DFT results

At the PET-OMat-S (machine-learned potential) level, the Ti_W defect (next to 4 Ag, 4 Al and 4 Cu) in tetragonal W₂Ag₂CuAl₃ (P4mm) (1/8 substitution) shows a substitution energy of -1.56 eV.
At the vdW-DF3-opt2 level, the Cl_S defect (site 1 of 2) in monoclinic Ag₂Al₂S₃Te (C2) (1/12 substitution) shows a substitution energy of 1.43 eV.
At the PET-OMat-S (machine-learned potential) level, the Cu_Pt defect (site 1 of 4) in monoclinic La₃YPt₈ (Cm) (1/24 substitution) shows a substitution energy of 1.05 eV.
At the r²SCAN+rVV10 level, the Co_Re defect in tetragonal ReSTe (I4̄m2) (1/8 substitution) shows a substitution energy of 1.31 eV.
At the PBEsol level, the Pb_In defect in rhombohedral NaInSe₂ (R3̄m) (1/7 substitution) shows a substitution energy of 0.98 eV.
According to SevenNet-l3i5 (machine-learned potential), the Al_Sn defect in tetragonal SnGe₂ (I4₁/amd) (1/10 substitution) has a substitution energy of -0.14 eV.
At the rev-vdW-DF2 level, W substituting for As in Ge2As2Te5 (P-3m1) (1 in 8) shows a substitution energy of 1.45 eV.
According to HSE06, the Al_Pt defect in tetragonal TaPt₂ (I4/mmm) (1/18 substitution) has a substitution energy of 0.16 eV.